DFT results

At the r2SCAN+rVV10 with HSE06 band edges level, α-BiTaO4 (100) covered by fergusonite GdNbO4 (110) (remark: 4f levels left out) shows a valence band offset (GdNbO4 relative to BiTaO4) of 0.150 eV and a conduction band offset (GdNbO4 relative to BiTaO4) of 1.12 eV.

According to r2SCAN+rVV10 with HSE06 band edges, orthorhombic PdF4 (010) covered by hexagonal BeO (10-10) has a valence band offset (BeO relative to PdF4) of 0.42 eV and a conduction band offset (BeO relative to PdF4) of 7.06 eV.